Calculations on monoclinic F₂IRb (C2/m, no. 12) with SevenNet-0 (machine-learned potential) yield a volume of the conventional unit cell (Z = 2) of 236.0 Å³.

Calculations on monoclinic SSe₅Ti₃ (Cm, no. 8) with rev-vdW-DF2 yield a volume of the conventional unit cell of 378.4 Å³ and a number of formula units Z of 2.

Calculations on monoclinic Cd₄ClHS₄ (P2₁/m, no. 11) with HSE06+D3 yield a volume of the conventional unit cell (Z = 2) of 466.2 Å³.

Calculations on cubic AgAu₃Bi₄Sr₄ (P-43m, no. 215) with PBEsol yield a volume of the conventional unit cell of 351.7 Å³, a number of formula units Z of 1 and a volume per atom of 29.31 Å³.

With PBEsol, we obtain for trigonal F₆GaNaSn (P312, no. 149) a volume of the conventional unit cell (Z = 1) of 129.7 Å³.

With r2SCAN, we obtain for orthorhombic NiSi₃Th₂ (Fmmm, no. 69) a volume of the conventional unit cell of 955.2 Å³ and a number of atoms in the cell of 48.

With PET-OMAD-S (machine-learned potential), we obtain for trigonal In₉Lu₂Sc (P-3m1, no. 164) a volume of the conventional unit cell (12 atoms) of 273.9 Å³.

Calculations on orthorhombic AlCsF₆V (Imma, no. 74) with PBE yield a volume of the conventional unit cell (Z = 4) of 556.6 Å³.

With SOGGA, we obtain for orthorhombic Co₂MnPt (Pmmm, no. 47) (remark: not the ground state) a volume of the conventional unit cell (Z = 1) of 45.74 Å³.

Calculations on orthorhombic GaInPSb (Pmm2, no. 25) with PBE yield a volume of the conventional unit cell of 113.7 Å³ and a number of formula units Z of 1.

With rev-vdW-DF2, we obtain for tetragonal LiInTe₂ (lithium indium telluride) (P-4m2, no. 115) a volume of the conventional unit cell (Z = 1) of 133.3 Å³.

With SG4, we obtain for tetragonal AsLi₂S₄Zn (I-42m, no. 121) a volume of the conventional unit cell of 321.7 Å³ and a number of formula units Z of 2.

Calculations on rhombohedral BiLaSSr (R3m, no. 160) with PBEsol yield a volume of the conventional unit cell (hexagonal axes, Z = 3) of 373.5 Å³ and a volume per atom of 31.13 Å³.

Calculations on orthorhombic ordered RbAgCd₀.₅Hg₀.₅Se₂ (C222, no. 21) with PET-MAD-S 1.6 (machine-learned potential) yield a volume of the conventional unit cell of 554.5 Å³ and a number of atoms in the cell of 20.

Calculations on tetragonal Ba₂O₆SnZr (P4/mmm, no. 123) with rigid-ion Morse (force field) yield a volume of the conventional unit cell (Z = 1) of 144.3 Å³.

With PBEsol, we obtain for Sr3TiGeO7 (I4mm) a volume of the conventional unit cell (Z = 2) of 298.2 Å³.

Calculations on orthorhombic Mg₂O₃Zn (Cmc2₁, no. 36) with MACE-MPA-0 (machine-learned potential) yield a volume of the conventional unit cell of 292.7 Å³ and a number of formula units Z of 4.

Calculations on cubic HgF₂ (mercury(II) fluoride) (Fm-3m, no. 225) with CHGNet 0.3.0 (machine-learned potential) yield a volume of the conventional unit cell of 178.8 Å³ and a number of formula units Z of 4.

With PET-OMat-S (machine-learned potential), we obtain for K6MnCl8 (Fm-3m) a volume of the conventional unit cell (60 atoms) of 1975 Å³.

With r2SCAN, we obtain for rhombohedral LiF (lithium fluoride) (R3m, no. 160) a volume of the conventional unit cell (hexagonal axes, 78 atoms) of 768.3 Å³ and a volume per atom of 9.850 Å³.

With PET-OMAD-S (machine-learned potential), we obtain for rhombohedral KScSe₂ (R-3m, no. 166) a volume of the conventional unit cell (hexagonal axes) of 303.3 Å³ and a number of atoms in the cell of 12.

With PET-MAD (a learned potential that was trained on r2SCAN), at its own relaxed structure and not DFT's, we obtain for rock-salt ThN (Fm-3m) a volume of the conventional unit cell of 134.6 Å³ and a number of atoms in the cell of 8.

With HSE06, we obtain for rhombohedral CInOSc (R-3m, no. 166) a volume of the conventional unit cell (hexagonal axes, 24 atoms) of 331.9 Å³.

Calculations on tetragonal SbSeU (P4/nmm, no. 129) with r2SCAN yield a volume of the conventional unit cell (6 atoms) of 158.2 Å³.